First-principles data

[DFT-r2SCAN] Sn₂CoCa (space group Cmcm): E_form = -0.31 eV/atom
[DFT-r2SCAN] AuTa₁₄S₂ (space group R3̄): E_form = -0.29 eV/atom
[r2SCAN+rVV10] C8H9NO6 (space group Pc): E_form = -0.58 eV/atom
[DFT-r2SCAN] In₅Ru₂Mg₃ (space group I4₁32): E_form = -0.16 eV/atom
[vdW-DF2] ordered Mg₀.₅Zn₀.₅Lu (space group P4/mmm): E_form = -0.18 eV/atom
[DFT-r2SCAN] AcLaO₂Se (space group I4mm): E_form = -3.37 eV/atom
[rev-vdW-DF2] Ge₃Si₆C (space group R3m) (remark: doubtful: it includes the strain energy of another functional's geometry): E_form = 0.24 eV/atom
[DFT-r2SCAN] W₂Sc₄Ge₃C₃ (space group C2/c): E_form = -0.66 eV/atom
[DFT-r2SCAN] MoPdGe (space group P-62m): E_form = -0.09 eV/atom
[r2SCAN+D3(BJ)] TiPt2S2Se4 (space group P3m1): E_form = -0.77 eV/atom
[PET-OMAD-S (machine-learned potential)] ordered PbGe₀.₅Si₀.₅ (space group I2₁2₁2₁): E_form = 0.29 eV/atom
[DFT-r2SCAN] PtCs₂H₄ (space group I4/mmm): E_form = -0.48 eV/atom
[DFT-r2SCAN] Al₃CuIrRhHf₃ (space group P6̄): E_form = -0.79 eV/atom
[DFT (LDA)] Sn₃ZrTe₈ (space group Cm) (remark: doubtful: it includes the strain energy of another functional's geometry): E_form = -0.26 eV/atom
[PET-MAD-S 1.6+D3(BJ) (machine-learned potential)] ordered Hg₀.₂₅Mg₀.₇₅S₀.₇₅Te₀.₂₅ (space group P3m1): E_form = -1.15 eV/atom
[DFT-r2SCAN] V3Mo2Cr (space group Cmmm): E_form = -0.03 eV/atom